Computed values

BaOs2O6 (space group Amm2) was studied in r²SCAN linear response, mean field, where its mean-field Néel temperature by linear response equals 1273 K.